Computed values

According to r2SCAN+rVV10, Zn2GaHf2N5 in R3m, No. 160 has a total magnetic moment per atom of 0.00 μ_B/atom.
At the r2SCAN+rVV10 level, Fr2NaAsI6 in Fm-3m, No. 225 shows a density of 5.16 g/cc and a signed distance to the hull of all other phases (positive above) of 43 meV/atom.
According to PBE force theorem, inverse spinel Mn2FeO4 in Imma, No. 74 (transition: Curie) has a θCW (magnetic force theorem) of -1402 K.
According to r2SCAN+rVV10, LiLaO2 in P4/nmm, No. 129 has a total magnetic moment per atom of 0.00 μ_B/atom.